Calculated properties

La on Y's site in Y2(CN2)3 [R-3c] (in equilibrium with the phases into which the crystal would decompose) was studied in r²SCAN with HSE06 band edges, where its formation energy ΔE_f with the Fermi level at the center of the bandgap equals 0.40 eV.
Cu6Ni6MnSc3 [No. 146] was studied in PBEsol+DMFT, where its max. long-lived d moment (PM state) equals 3.533 μB and its highest instantaneous on-site magnetic moment of the d electrons equals 3.687 μB.